compound & symmetry & functional & result \\
\hline
TaAu & P4/nmm & r²SCAN & cell volume V 70.44 Å³; number of atoms in the cell 4 \\
Ta8In2SnPbC4 & Imm2 & SevenNet-l3i5 (machine-learned potential) & volume of the unit cell 512.9 Å³; number of atoms in the cell 32 \\
Ni4PtMn & Cmmm, No. 65 & HSE & unit cell volume 151.7 Å³; number of atoms in the cell 12; volume per atom 12.64 Å³ \\
NbZrHf2O8 & Pmm2, No. 25 & GGA-PBE & cell volume V 134.1 Å³; number of atoms in the cell 12 \\
TiMgN2 & R-3m, No. 166 & optB86b-vdW & unit cell volume (hexagonal axes) 117.5 Å³; number of atoms in the cell 12; volume per atom 9.790 Å³ \\
galena (PbS) & Fm-3m & GGA-PBEsol & conventional cell volume (8 atoms) 205.1 Å³ \\
LaSCl (lanthanum sulfochloride) & Pnma, No. 62 & GGA-PBEsol & volume of the conventional unit cell (Z = 4) 274.5 Å³; volume per atom 22.88 Å³ \\
Pb2AgLiTe2F2 & P-4m2, No. 115 & GGA-PBEsol & volume of the conventional unit cell 172.5 Å³; number of formula units Z 1 \\
Na2SrMg2Ge2 & R-3m & HSE06+D3 & cell volume (hexagonal axes, Z = 3) 492.4 Å³; volume per atom 23.45 Å³ \\
Pt2Si3 & Pnma, No. 62 & r²SCAN & volume of the conventional unit cell (Z = 4) 320.6 Å³ \\
HgCuLiI4 & P222, No. 16 & GGA-PBE & cell volume 258.7 Å³; number of formula units Z 1 \\
Ir6RuHf & P4/mmm, No. 123 & r²SCAN & cell volume V (Z = 1) 117.8 Å³ \\
ZnAg5Cs5As4 & P2/m, No. 10 & r²SCAN & volume of the conventional unit cell (Z = 1) 536.6 Å³ \\
CoSn2 & I4/mcm & optB88-vdW & cell volume V 223.6 Å³; number of atoms in the cell 12 \\
BaSrTi2O6 (BST 50/50) & P4/mmm, No. 123 & GGA-PBE & unit cell volume (10 atoms) 125.8 Å³ \\
Ra3AsI3 & Cc, No. 9 & r2SCAN+rVV10 & volume of the unit cell 1185 Å³; number of formula units Z 4; volume per atom 42.33 Å³ \\